DFT results

Crystal, Space group, Case, Theory, Remark, Result
Ca2LaNbO6, R3, "F on O's site, site 9b at 0.07 0.67 0.28", r2SCAN with HSE06 band edges, further charges may be stable, unpaired electron count at charge +1 0.00; unpaired electron count at charge 0 1
K4B10O15(OH)4, C2/c, "N_{O} center, site 8f at 0.17 0.49 0.03", r2SCAN with HSE06 band edges, -, unpaired electron count at charge 0 1; unpaired electron count at charge -1 0.00
C6H4CsNO3, P2_1/c, "V_{C} center, site 4e at 0.49 0.0 0.66", r2SCAN+rVV10 with HSE06 band edges, further charges may be stable, unpaired electron count at charge +1 1; unpaired electron count at charge 0 0.00
Sr2Zr3O8, C2/m, La_{Sr} center, r2SCAN with HSE06 band edges, further charges may be stable, unpaired electron count at charge +1 0.00; unpaired electron count at charge 0 1
Cr2Ta2O11, R-3m, "V_{O} center, site 18h at 0.16 0.84 0.6", r2SCAN+rVV10 with HSE06 band edges, further charges may be stable, unpaired electron count at charge +2 0.00; unpaired electron count at charge +1 1
Mg2ZnP2, P3m1, "Co_{Mg} center, site 1a at 0 0 0", r2SCAN with HSE06 band edges, further charges may be stable, unpaired electron count at charge +2 1; unpaired electron count at charge 0 3; unpaired electron count at charge -1 2
SiSe2, I-42d, B_{Si} center, r2SCAN+rVV10 with HSE06 band edges, further charges may be stable, unpaired electron count at charge 0 1; unpaired electron count at charge -1 0.00
dehydroxylated pyrophyllite (Al2Si4O11), P-1, Ti_{Al} center, r2SCAN+rVV10 with HSE06 band edges, -, unpaired electron count at charge +1 0.00; unpaired electron count at charge 0 1
Ga4SiO8, C2/m, "N_{O} center, site 4i at 0.35 0 0.54", r2SCAN with HSE06 band edges, -, unpaired electron count at charge 0 1; unpaired electron count at charge -1 0.00
HgCd7Te8, F-43m, Te_{i} center, r2SCAN+rVV10 with HSE06 band edges, -, unpaired electron count at charge +2 0.00; unpaired electron count at charge +1 1; unpaired electron count at charge 0 0.00
Ag2CdSiTeSe3, Cm, V_{Te} center, r2SCAN+rVV10 with HSE06 band edges, -, unpaired electron count at charge +2 0.00; unpaired electron count at charge 0 0.00; unpaired electron count at charge -1 1; unpaired electron count at charge -2 0.00
La3CuGeSe7, P6_3, Cu_{La} center, r2SCAN+rVV10 with HSE06 band edges, -, unpaired electron count at charge 0 0.00; unpaired electron count at charge -1 1; unpaired electron count at charge -2 0.00